With r2SCAN+U, we obtain for KMn₂O₃ (#36) a mass per unit volume of 3.60 g/cm^3 and a density of states at the Fermi energy of 0.24 per eV per atom. Calculations on a (110) slab of B2 TiRu (film 10.8 angstroms in thickness) with PBEsol yield a work function φ of 4.6 eV. Calculations on BaCdSi (#109) with PBEsol, harmonic yield a lowest Γ-point optical phonon frequency (PBEsol, negative if imaginary) of 59 1/cm, a PBEsol wavenumber of the highest mode at q = 0 with no LO-TO correction of 260 1/cm, a PBEsol frequency of the softest cell-doubling mode (negative values denote imaginary modes) of 37 1/cm, a PBEsol minimum phonon frequency ω_min (negative if imaginary, otherwise set to 0) of 0 1/cm, a highest phonon frequency calculated with PBEsol of 262 1/cm and an average phonon frequency (PBEsol) of 120 1/cm. Calculations on MgHgSe₂ (#156) with PET-MAD-S 1.6 (machine-learned potential) yield a κl,avg (300 K) of 2.144 W/m-K, a 300 K lattice thermal conductivity (LTC) transverse to the c axis of 2.460 W/m-K, a c-axis component of the lattice thermal conductivity tensor at 300 K of 1.514 W/m-K and an average κL at 300 K (isotopically pure) of 2.177 W/m-K. With r2SCAN+rVV10, we obtain for RbCu₂Cl₃ (#63) a mass per unit volume of 3.75 g/cm^3, a decomposition energy (negative if stable) of 33 meV per atom and a cohesive energy (E_coh) of 3.35 eV per atom. Calculations on TlRh₂SbO₆ (#148) with r2SCAN+rVV10 yield a bulk modulus B of 71 GPa. With r2SCAN+rVV10, we obtain for Sr₅La₂O₄F₈ (#2) (non-spin-polarized) a ΔHf of -3.9 eV per atom. Calculations on V₃BC (#63) with r2SCAN yield a mass per unit volume of 5.77 g/cm^3, a decomposition energy (negative if stable) of 125 meV per atom, a cohesive energy (E_coh) of 6.15 eV per atom and a density of states at the Fermi energy of 0.50 per eV per atom.